Simulation summary

1. Y$_3$As$_2$Se (Immm): phonons alone in PBEsol, at 300 K electron mean free path λ (300 K) 13.2 nm